r2SCAN+rVV10 gives Ge2Br3F (C2/m) a number of electrons in occupied 4s states per Ge atom of 1.9, an occupied Ge 4s band centre relative to the VBM of -5.75 eV, a number of electrons in occupied 4p states per Ge atom of 1.3, an occupied Ge 4p band centre relative to the VBM of -3.09 eV, a number of electrons in occupied 4p states per Br atom of 5.3 and an occupied Br 4p band centre relative to the VBM of -2.08 eV.
r²SCAN gives RhSc2Si2 (C2/m) an E_f of -1.04 eV/atom.
r²SCAN gives Al2Ir2Ni2MnTi (P-4m2) a Mn–Ni nearest-neighbor distance of 2.56 angstrom, a Ni–Al nearest-neighbor distance of 2.56 angstrom, an Ir–Al nearest-neighbor distance of 2.57 angstrom and a Ti–Ir nearest-neighbor distance of 2.57 angstrom.
HSE predicts that GaCu2Zr (Fm-3m) has a K_0 of 134 GPa.
r2SCAN+rVV10 with HSE06 band edges predicts that F-43m BeSe(110)/Pm-3m RbGeI3(110) has a valence band offset ΔE_v (positive if lower in RbGeI3) of -1.29 eV and a conduction band offset ΔE_c (positive if lower in RbGeI3) of 1.68 eV.
r²SCAN predicts that NiV4GeC2 (P-6m2) has an electric field gradient (EFG) V_zz at nickel nuclei of -0.46 ×10²¹ V/m², a η of the EFG at Ni of 0.00, a size of the Ni NMR quadrupolar coupling C_Q of 1.81 MHz, a max. NQR freq. (Ni) of 0.903 MHz, an electric field gradient (EFG) V_zz at germanium nuclei of -19.2 ×10²¹ V/m² and a η of the EFG at Ge of 0.00.
r2SCAN+rVV10 shifted to the HSE06 gap gives BiYbBr6 (R3) a RI at 589 nm (polarization ⊥ c) of 2.41 and an index of refraction for c-polarized light (589 nm) of 2.53.
r2SCAN + spin-orbit coupling predicts that holes in SnGe7Te8 (R3m) (remark: The undoped crystal's own electrons and holes change the coefficient by 10 μV/K or more up to 10¹⁸ per cm³ at 600 K and up to 10¹⁹ at 900 K, and the second set's often at heavier doping and lower temperature too. Those values hang on the gap, and on giving electrons and holes the same relaxation time. r2SCAN usually makes a gap too narrow. HSE06 gives these bands a gap of 0.53 eV) has a thermopower S with 1e+18 carriers/cm³ at room temperature of 416 uV/K, a thermopower S with 1e+19 carriers/cm³ at room temperature of 255 uV/K, a thermopower S with 1e+20 carriers/cm³ at room temperature of 116 uV/K and a thermopower S with 1e+21 carriers/cm³ at room temperature of 24 uV/K.
r2SCAN+rVV10 predicts that LaBaS2 (P63/mmc) has a ρλ figure of merit along the worst transport axis of 23.7 ×10⁻¹⁶ Ω m².
rSCAN gives ordered Rb0.25K0.75I (Cmmm) (remark: doubtful: it includes the strain energy of another functional's geometry) an E_f of -1.80 eV/atom.
r2SCAN+rVV10 predicts that BiHgN (C2/m) has a total solar absorptance of an opaque surface of 61 %, a visible light transmittance of a 10 nm film of 35 %, a hyperbolic window width of 0.00 eV and a mean ε2 over 800–2500 nm (interband only, no Drude term) of 8.1.
r²SCAN predicts that Pt4MgY2Si3 (P-4m2) has a CIE 1976 lightness of 73, a color coordinate a* of 2, a CIELAB yellow-blue coordinate b* of 6 and a C* of 6.
r2SCAN+rVV10 predicts that the (001) face of SnBa2Te2Se2 (P21/m) (outermost layer Ba, subsurface Te) has an outward displacement of the outermost Ba atoms relative to the slab centre of -0.36 angstrom.
r2SCAN+U predicts that Li5CrCl8 (Cmmm) has a ratio of bulk modulus to shear modulus of 1.56, a v_l of 4.55 km/s, a v_t of 2.67 km/s, an average sound velocity of 2.96 km/s, a Debye temp. of 330 K and an amorphous limit of the lattice thermal conductivity of 0.77 W m-1 K-1.
r2SCAN+U predicts that NiRh2O4 (I41/amd) has an electric field gradient (EFG) V_zz at oxygen nuclei of -0.89 ×10²¹ V/m², a η of the EFG at O of 0.60, a size of the O NMR quadrupolar coupling C_Q of 0.550 MHz and a max. NQR freq. (O) of 0.155 MHz.
r2SCAN+rVV10 gives bilayer NbNi2Te2 an interlayer normal stiffness of 53.8 GPa/nm, an in-plane interlayer spring constant per unit area (k_∥) of 17.5 GPa/nm and a vertical gap between the layers' outermost atomic centres of 3.21 angstrom.